DFT results

DFT-r2SCAN predicts that Gd2CN2O2 (space group P-3m1) has an energy of formation of -2.4 eV/atom.
DFT-r2SCAN predicts that Hf2MoFe5B2 (space group P4/mbm) has a net moment of 0.0 μB/atom.
DFT-HSE06 gives the hydrogen–magnesium complex (H_i–Mg_C) in carbon (C) (space group Fd-3m) (remark: shallow levels aren't counted) a highest stable charge of 1 e and a lowest stable charge of -1 e.
DFT-r2SCAN gives W2Co21B6 (space group Fm-3m) a colour CIELAB (L*) of 80, a colour CIELAB (a*) of 1, a colour CIELAB (b*) of 3 and a colour CIELAB (C*) of 3.
r²SCAN with HSE06 band edges gives a lanthanum-for-calcium substitution (La_Ca) in CaSi(BO3)2 (space group R-3) an emission width at 300 K (hole capture at charge 0) of 1.05 eV.
HSE06 with spin–orbit coupling predicts that electron transport in Ba3ZnSb2O9 (space group P6_3/mmc) has a Seebeck coefficient at 600 K (doping 1e+18 per cm³) of -438 μV/K, a Seebeck coefficient at 600 K (doping 1e+19 per cm³) of -246 μV/K and a Seebeck coefficient at 600 K (doping 1e+20 per cm³) of -91 μV/K.
r²SCAN and r²SCAN+rVV10 predicts that Mg3TeSe2 (space group Cc) (remark: signs depend on the cell's orientation) has an ions' part of the Pockels coefficient (r33) of -0.64 pm/V, an ions' part of the Pockels coefficient (r11) of 0.46 pm/V, an ions' part of the Pockels coefficient (r62) of -0.51 pm/V, an ions' part of the Pockels coefficient (r21) of -0.52 pm/V, an ions' part of the Pockels coefficient (r42) of 0.32 pm/V and an ions' part of the Pockels coefficient (r51) of 0.34 pm/V.
r²SCAN+rVV10 gives KNaMgCl4 (space group P21/m) an energy of formation of -2.2 eV/atom.
r²SCAN+rVV10 gives YBiSe (space group P4/nmm) a shear modulus of 39.0 GPa, a Young's modulus of 98.8 GPa, a Poisson ratio of 0.27, a density of 7.82 g/cm³, a hydrostatic bulk modulus of 70.1 GPa and a universal anisotropy index of 1.2.
DFT-r2SCAN predicts that the vacancy–gallium complex (V_Al–Ga_Al) in theta-aluminium oxide has a transition level above valence band (0/-1) of 0.41 eV and a transition level above valence band (-1/-2) of 0.88 eV.
r²SCAN+rVV10 shifted to the HSE06 gap predicts that BaBiTe2F (space group P4/nmm) has a refractive index at long wavelengths of 4.39, an electronic permittivity of 19.3, a birefringence at long wavelengths of 1.717, a birefringence at 589 nm of 1.412, an onset of direct absorption at 1 per μm of 1.10 eV and a theoretical onset above band gap of 0.18 eV.
DFT-r2SCAN gives CaPd2Au4 (space group I4/mmm) a shear modulus of 34.5 GPa, a Young's modulus of 94.8 GPa, a Poisson ratio of 0.37, a density of 13.3 g/cm³, a hydrostatic bulk modulus of 125 GPa and a universal anisotropy index of 0.96.
DFT-r2SCAN predicts that tetragonal tin monophosphide has a reflectance (450 nm) of 63 %, a reflectance (550 nm) of 51 %, a reflectance (633 nm) of 43 % and a reflectance (650 nm) of 41 %.
HSE06 with spin–orbit coupling gives electrons in Ag2CdGeTe4 (space group I-4) a Seebeck coefficient at 600 K (doping 1e+18 per cm³) of -369 μV/K, a Seebeck coefficient at 600 K (doping 1e+19 per cm³) of -220 μV/K and a Seebeck coefficient at 600 K (doping 1e+20 per cm³) of -127 μV/K.
DFT-HSE06 gives a zirconium-for-aluminum substitution (Zr_Al) in non-crystalline Al0.5N0.5 (remark: this method missed its lab check in oxides; a learned potential made the glass) a standard deviation over sites of the vertical level above valence band (charge 0 to +1) of 0.29 eV.
r²SCAN with HSE06 band edges gives Ta vacancy in TbTaO4 (space group C2/c) a zero phonon line (electron capture at charge -1) of 3.08 eV, a relaxation energy (electron capture at charge -1) of 1.19 eV, an emission peak if radiative (electron capture at charge -1) of 1.88 eV and an emission width at 300 K (electron capture at charge -1) of 0.85 eV.
DFT-r2SCAN gives Ba4PtAg (space group P4/mmm) a wavelength (dip in reflectance) of 470 nm and a reflectance (dip in reflectance) of 7 %.
r²SCAN+rVV10 gives Fr3Rb2(O2)4 (space group C2/m) a mean Bader charge (Fr) of 0.89 e, a mean Bader charge (Rb) of 0.84 e and a mean Bader charge (O) of -0.54 e.
r²SCAN+rVV10 gives In(TeO3)F (space group P2_1/c) an energy above hull of 0.0 meV/atom, a cohesive energy of 4.20 eV/atom, a density of 5.99 g/cm³ and a formation energy with spin-orbit coupling of -1.758 eV/atom.
DFT-r2SCAN gives YMg11Ag (space group C2/m) an electrons outside the atoms per formula unit of 4.47.
DFT-r2SCAN predicts that Ca2ZnIn2 (space group C2/m) has an interband ε2 (3 eV) of 9.0 and an interband ε2 (5 eV) of 4.8.
GW (G0W0@r²SCAN) predicts that tellurium disulfide (TeS2) (space group C2) has a theoretical least direct gap of 2.31 eV, a quasiparticle weight at valence top of 0.74, a quasiparticle weight at conduction bottom of 0.76, a theoretical band gap with spin-orbit coupling of 1.87 eV and a theoretical least direct gap with spin-orbit coupling of 2.25 eV.
r²SCAN+rVV10 predicts that non-crystalline Te49S29As22 (remark: a learned potential made the glass; its conductivities tend to be high) has a Cahill-Pohl minimum thermal conductivity at 300 K of 0.26 W/(m K), a Cahill-Pohl minimum thermal conductivity at high temperature of 0.26 W/(m K), a longitudinal speed of sound of 2.27 km/s and a transverse speed of sound of 1.23 km/s.
PBEsol+DMFT predicts that manganese fluorotitanate (MnTiF6) (space group P-1) (-3% biaxial strain in the (010) plane) has a largest lasting moment of a d shell in the paramagnet of 4.890 μB and a largest instantaneous moment of a d shell of 4.901 μB.